According to SCAN, SrHN in I4mm, No. 107 has an effective mass of electrons of 0.32 m_e.

At the r2SCAN with spin–orbit coupling level, SrGeOSe2 in P2_12_12_1, No. 19 shows a valence-band spin splitting of 3 meV, a linear spin-splitting coefficient for holes of 0.08 eV Å and a spin splitting of the conduction band of 0.00 meV.